{"compound": "Mn6FeIr", "space_group": "P4/mmm", "method": "DFT (r2SCAN)", "average partial charge on manganese by Bader partitioning [e]": 0.32, "average partial charge on iron by Bader partitioning [e]": -0.31, "average partial charge on iridium by Bader partitioning [e]": -1.60}
{"compound": "rhombohedral Rb6PbBr8", "space_group": "R-3", "method": "r2SCAN+rVV10", "average partial charge on rubidium by Bader partitioning [e]": 0.84, "average partial charge on lead by Bader partitioning [e]": 1.17, "average partial charge on bromine by Bader partitioning [e]": -0.78}
{"compound": "Mg14FeVO16", "space_group": "Pmmm", "method": "r2SCAN+U", "average partial charge on magnesium by Bader partitioning [e]": 1.74, "average partial charge on iron by Bader partitioning [e]": 1.39, "average partial charge on vanadium by Bader partitioning [e]": 1.46, "average partial charge on oxygen by Bader partitioning [e]": -1.70}
{"compound": "BiIrS", "space_group": "P213", "method": "DFT (r2SCAN)", "average partial charge on bismuth by Bader partitioning [e]": 0.78, "average partial charge on iridium by Bader partitioning [e]": -0.17, "average partial charge on sulfur by Bader partitioning [e]": -0.61}
{"compound": "monoclinic RbKAgBr3", "space_group": "P21/m", "method": "r2SCAN+rVV10", "average partial charge on rubidium by Bader partitioning [e]": 0.85, "average partial charge on potassium by Bader partitioning [e]": 0.83, "average partial charge on silver by Bader partitioning [e]": 0.42, "average partial charge on bromine by Bader partitioning [e]": -0.70}
{"compound": "tetragonal CaFe4Sn6", "space_group": "I-42m", "method": "DFT (r2SCAN)", "average partial charge on calcium by Bader partitioning [e]": 1.36, "average partial charge on iron by Bader partitioning [e]": -0.09, "average partial charge on tin by Bader partitioning [e]": -0.17}
{"compound": "Sr2CaZnN", "space_group": "P4/mmm", "method": "r2SCAN+rVV10", "average partial charge on strontium by Bader partitioning [e]": 1.28, "average partial charge on calcium by Bader partitioning [e]": 1.32, "average partial charge on zinc by Bader partitioning [e]": -1.82, "average partial charge on nitrogen by Bader partitioning [e]": -2.06}
{"compound": "tetragonal ZrFePt2", "space_group": "P4/mmm", "method": "DFT (r2SCAN)", "average partial charge on zirconium by Bader partitioning [e]": 1.78, "average partial charge on iron by Bader partitioning [e]": 0.33, "average partial charge on platinum by Bader partitioning [e]": -1.05}
{"compound": "monoclinic C10H8HgI2N2S2", "space_group": "C2/c", "method": "r2SCAN+rVV10", "average partial charge on nitrogen by Bader partitioning [e]": -1.32, "average partial charge on hydrogen by Bader partitioning [e]": 0.09, "average partial charge on mercury by Bader partitioning [e]": 0.59, "average partial charge on carbon by Bader partitioning [e]": 0.18, "average partial charge on sulfur by Bader partitioning [e]": 0.10, "average partial charge on iodine by Bader partitioning [e]": -0.36}
{"compound": "monoclinic La3Th2UN6", "space_group": "C2/m", "method": "DFT (r2SCAN)", "average partial charge on lanthanum by Bader partitioning [e]": 1.44, "average partial charge on thorium by Bader partitioning [e]": 2.11, "average partial charge on uranium by Bader partitioning [e]": 2.24, "average partial charge on nitrogen by Bader partitioning [e]": -1.80}
{"compound": "tetragonal Mn5B2P", "space_group": "I4/mcm", "method": "DFT (r2SCAN)", "average partial charge on manganese by Bader partitioning [e]": 0.57, "average partial charge on boron by Bader partitioning [e]": -0.83, "average partial charge on phosphorus by Bader partitioning [e]": -1.20}
{"compound": "triclinic SrMg2(AsO4)2", "space_group": "P-1", "method": "DFT (r2SCAN)", "average partial charge on strontium by Bader partitioning [e]": 1.70, "average partial charge on magnesium by Bader partitioning [e]": 1.77, "average partial charge on arsenic by Bader partitioning [e]": 2.82, "average partial charge on oxygen by Bader partitioning [e]": -1.36}
{"compound": "Ho6Ni2Ga", "space_group": "Immm", "method": "DFT (r2SCAN)", "average partial charge on holmium by Bader partitioning [e]": 0.96, "average partial charge on nickel by Bader partitioning [e]": -1.83, "average partial charge on gallium by Bader partitioning [e]": -2.09}
{"compound": "MgTa2Ni9", "space_group": "P4/mmm", "method": "DFT (r2SCAN)", "average partial charge on magnesium by Bader partitioning [e]": 1.59, "average partial charge on tantalum by Bader partitioning [e]": 1.36, "average partial charge on nickel by Bader partitioning [e]": -0.48}
{"compound": "hexagonal Cu2HfAl", "space_group": "P63/mmc", "method": "DFT (r2SCAN)", "average partial charge on copper by Bader partitioning [e]": -1.43, "average partial charge on hafnium by Bader partitioning [e]": 1.58, "average partial charge on aluminum by Bader partitioning [e]": 1.28}
{"compound": "C8H8Cl2CoN4", "space_group": "I4122", "method": "r2SCAN+rVV10", "average partial charge on cobalt by Bader partitioning [e]": 1.30, "average partial charge on carbon by Bader partitioning [e]": 0.56, "average partial charge on nitrogen by Bader partitioning [e]": -1.34, "average partial charge on hydrogen by Bader partitioning [e]": 0.13, "average partial charge on chlorine by Bader partitioning [e]": -0.72}
{"compound": "monoclinic Mg2Cu2Zn", "space_group": "C2/c", "method": "DFT (r2SCAN)", "average partial charge on magnesium by Bader partitioning [e]": 1.55, "average partial charge on copper by Bader partitioning [e]": -1.20, "average partial charge on zinc by Bader partitioning [e]": -0.70}
{"compound": "triclinic Bi14PdBr16", "space_group": "P-1", "method": "r2SCAN+rVV10", "average partial charge on bismuth by Bader partitioning [e]": 0.70, "average partial charge on palladium by Bader partitioning [e]": -0.62, "average partial charge on bromine by Bader partitioning [e]": -0.57}
{"compound": "orthorhombic LaCrTe3", "space_group": "Pnma", "method": "r2SCAN+rVV10", "average partial charge on lanthanum by Bader partitioning [e]": 1.71, "average partial charge on chromium by Bader partitioning [e]": 1.00, "average partial charge on tellurium by Bader partitioning [e]": -0.90}
{"compound": "tetragonal YMg4Ag2", "space_group": "P42/mnm", "method": "DFT (r2SCAN)", "average partial charge on yttrium by Bader partitioning [e]": 1.63, "average partial charge on magnesium by Bader partitioning [e]": 1.23, "average partial charge on silver by Bader partitioning [e]": -3.27}
{"compound": "orthorhombic HfPtAl2", "space_group": "Cmcm", "method": "DFT (r2SCAN)", "average partial charge on hafnium by Bader partitioning [e]": 1.52, "average partial charge on platinum by Bader partitioning [e]": -3.90, "average partial charge on aluminum by Bader partitioning [e]": 1.19}
{"compound": "tetragonal La2Pt4AsP3", "space_group": "P-4m2", "method": "DFT (r2SCAN)", "average partial charge on lanthanum by Bader partitioning [e]": 1.68, "average partial charge on platinum by Bader partitioning [e]": -0.65, "average partial charge on arsenic by Bader partitioning [e]": -0.02, "average partial charge on phosphorus by Bader partitioning [e]": -0.24}
{"compound": "tetragonal CaPu2Se4", "space_group": "I-42d", "method": "DFT (r2SCAN)", "average partial charge on calcium by Bader partitioning [e]": 1.50, "average partial charge on plutonium by Bader partitioning [e]": 1.71, "average partial charge on selenium by Bader partitioning [e]": -1.23}
{"compound": "monoclinic MnGeF6", "space_group": "P21/c", "method": "r2SCAN+U", "average partial charge on manganese by Bader partitioning [e]": 1.71, "average partial charge on germanium by Bader partitioning [e]": 2.83, "average partial charge on fluorine by Bader partitioning [e]": -0.76}
{"compound": "rhombohedral LaAc3S6", "space_group": "R-3", "method": "r2SCAN+rVV10", "average partial charge on lanthanum by Bader partitioning [e]": 1.94, "average partial charge on actinium by Bader partitioning [e]": 2.11, "average partial charge on sulfur by Bader partitioning [e]": -1.38}
{"compound": "triclinic C14H7NaO8", "space_group": "P-1", "method": "r2SCAN+rVV10", "average partial charge on sodium by Bader partitioning [e]": 0.90, "average partial charge on hydrogen by Bader partitioning [e]": 0.34, "average partial charge on carbon by Bader partitioning [e]": 0.47, "average partial charge on oxygen by Bader partitioning [e]": -1.24}
{"compound": "hexagonal PbNbS2", "space_group": "P63/mmc", "method": "DFT (r2SCAN)", "average partial charge on lead by Bader partitioning [e]": 0.39, "average partial charge on niobium by Bader partitioning [e]": 1.61, "average partial charge on sulfur by Bader partitioning [e]": -1.00}
{"compound": "orthorhombic LiAc2InS5", "space_group": "Cmc21", "method": "DFT (r2SCAN)", "average partial charge on lithium by Bader partitioning [e]": 0.90, "average partial charge on indium by Bader partitioning [e]": 1.36, "average partial charge on actinium by Bader partitioning [e]": 2.10, "average partial charge on sulfur by Bader partitioning [e]": -1.29}
{"compound": "MgTiCuIn", "space_group": "P4mm", "method": "DFT (r2SCAN)", "average partial charge on magnesium by Bader partitioning [e]": 1.52, "average partial charge on titanium by Bader partitioning [e]": 1.10, "average partial charge on copper by Bader partitioning [e]": -1.61, "average partial charge on indium by Bader partitioning [e]": -1.01}
{"compound": "monoclinic Rb2TbHoTe4", "space_group": "P2/m", "method": "r2SCAN+rVV10", "average partial charge on rubidium by Bader partitioning [e]": 0.77, "average partial charge on terbium by Bader partitioning [e]": 1.79, "average partial charge on holmium by Bader partitioning [e]": 1.81, "average partial charge on tellurium by Bader partitioning [e]": -1.29}
{"compound": "KC8", "space_group": "Fddd", "method": "DFT (r2SCAN)", "average partial charge on potassium by Bader partitioning [e]": 0.82, "average partial charge on carbon by Bader partitioning [e]": -0.10}
{"compound": "Sr2RhPd4Sb3", "space_group": "P-4m2", "method": "DFT (r2SCAN)", "average partial charge on strontium by Bader partitioning [e]": 1.42, "average partial charge on rhodium by Bader partitioning [e]": -0.37, "average partial charge on palladium by Bader partitioning [e]": -0.60, "average partial charge on antimony by Bader partitioning [e]": -0.03}